Simulation summary

compound; space group; system; theory; remark; result
MgCd3S2Se2; R3m; -; SevenNet-l3i5 (machine-learned potential); -; volume 27.2 Å³/atom
PtO2N2; R-3m; F on O's site; r2SCAN+rVV10 with HSE06 band edges; -; emission width at 300 K (electron capture at charge +1) 0.43 eV
intermetallic La2PtCu4Ga3; P-4m2; -; r2SCAN meta-GGA; -; "states at the Fermi level per eV per atom of its element (La 5d) 0.80; states at the Fermi level per eV per atom of its element (La 4f) 0.097; states at the Fermi level per eV per atom of its element (Pt 5d) 0.31; states at the Fermi level per eV per atom of its element (Cu 3d) 0.14; states at the Fermi level per eV per atom of its element (Ga 4s) 0.058; states at the Fermi level per eV per atom of its element (Ga 4p) 0.68"
Cd2STe; P-4m2; -; G0W0@r2SCAN (with r2SCAN's spin-orbit coupling added); -; "theoretical least direct gap by G0W0 with spin-orbit coupling 1.31 eV; theoretical excess of the least direct gap over the band gap by G0W0 with spin-orbit coupling 0.00 eV"
MgCd3O4 (magnesium cadmium oxide); Pmmm; substitutional lithium impurity at the magnesium site (Li_Mg); DD-RSH-CAM; further charges may be stable; "transition level above valence band (+1/-1) 0.72 eV; transition level below conduction band (+1/-1) 1.36 eV"
K2NiH4 (potassium nickel hydride); I4/mmm; +2.25% shear strain between [001] and [100]; HSE06+BSE; -; energy of the lowest bright exciton 1.717 eV
Bi2ZnPtO6 (bismuth zinc platinum oxide); P21/c; -; r2SCAN meta-GGA; -; "quadrupole coupling size (Zn) 7.83 MHz; highest NQR line (Zn) 2.08 MHz"
CuInHfS4 (copper indium hafnium sulfide); Imma; at 300 K; r2SCAN meta-GGA; -; "frequency below which heat is carried (50%) 31 cm-1; frequency below which heat is carried (90%) 90 cm-1"
Pn-3m Cu2O(111) covered by R-3m Ba3As2O8(0001); -; -; r2SCAN+rVV10 with HSE06 band edges; -; "valence offset (film less substrate) -2.69 eV; conduction offset (film less substrate) 1.62 eV"
CrGaO6Sb; P42nm; -; r2SCAN + spin-orbit coupling; -; orbital moments (spins along c, Cr) -0.027 μB
Hf2PtN (hafnium platinum nitride); Cmcm; -; r2SCAN meta-GGA; -; "interband ε2 (0.5 eV) 66; interband ε2 (0.75 eV) 40; interband ε2 (1 eV) 24; interband ε2 (1.25 eV) 20; interband ε2 (1.5 eV) 15; interband ε2 (2 eV) 16"
barium indate (Ba2In2O5); P4/mmm; electrons; HSE06 + spin-orbit coupling; -; "highest power factor over relaxation time (300 K) 2.1 ×10¹⁰ W/(m K² s); highest power factor over relaxation time (600 K) 5.8 ×10¹⁰ W/(m K² s); highest power factor over relaxation time (900 K) 10 ×10¹⁰ W/(m K² s)"
CaMg3(TeO3)4; P-1; -; r2SCAN meta-GGA; -; "density 5.26 g/cm³; energy above competing phases 66 meV/atom; cohesive energy 4.42 eV/atom"
La2Ir4GaAs3 (lanthanum iridium gallium arsenide); P-4m2; neutral vacant arsenic site (Va_As) (5-fold site), 30-atom cell; r2SCAN meta-GGA; -; density of states within about 0.4 eV of the Fermi level 0.467 states/eV per atom
Al2Fe2SiTe2; P-3m1; double counting: fixed, bands: r2scan, kelvin: 600, wavelength: 5000; r2SCAN+DMFT at 600 K with no U on the anions and a fixed double counting, paramagnetic, from the conductivity under 0.5 eV; -; plasma energy of the conductivity under 0.5 eV by DMFT 2.70 eV
Ge2O6Ti; P42/mnm; -; r2SCAN+rVV10; -; volume 9.6 Å³/atom
AlCsP2S4Se3; C2; -; r2SCAN+rVV10; -; "energy above hull 3 meV/atom; cohesive energy 3.60 eV/atom; density 3.29 g/cm³"
TiIrZn3; P21/m; -; r2SCAN meta-GGA; -; "mean Bader charge (Ti) 1.49 e; mean Bader charge (Ir) -1.53 e; mean Bader charge (Zn) 0.01 e"
GeIn2Te; I-42d; -; r2SCAN+rVV10; -; "rms displacement along one axis at 0 K (In) 0.045 Å; rms displacement along one axis at 0 K (Ge) 0.046 Å; rms displacement along one axis at 0 K (Te) 0.041 Å"
Mg2NiIrO6 (magnesium nickel iridium oxide); R3; -; r2SCAN+U; -; theoretical band gap 0.41 eV
intermetallic MnIrZn2; I4/mmm; -; r2SCAN meta-GGA; -; states at the Fermi level 0.33 per eV per atom
YAlIrO6 (yttrium aluminum iridium oxide); P-31c; -; r2SCAN meta-GGA; -; "bulk over shear modulus 2.19; longitudinal sound speed 6.54 km/s; transverse sound speed 3.48 km/s; mean sound speed 3.89 km/s; Debye temperature 510 K; minimum lattice thermal conductivity 1.5 W/(m K)"
AsCeO2Y; I4mm; -; r2SCAN meta-GGA; -; "nearest neighbours (Y–O) 2.25 Å; nearest neighbours (Ce–O) 2.27 Å; nearest neighbours (Ce–As) 3.24 Å"
MgSSeZn; Cm; substitutional copper impurity at the zinc site (Cu_Zn) (next to 1 S and 3 Se), 1 in 8; r2SCAN meta-GGA; -; "lattice constant a 14.88 Å; lattice constant b 3.997 Å; lattice constant c 6.920 Å; mean distance from the doped site to its 4 nearest neighbours 2.404 Å; change in volume per atom -0.513 %"